First-principles data

Task: estimate the r²SCAN result for sodium lanthanum titanate in R3.
Answer: unit-cell volume (hexagonal axes, Z = 3) 346.8 Å³

Task: estimate the r²SCAN result for As3Ca3Zr4 in P4/nmm.
Answer: cell volume V (Z = 8) 1870 Å³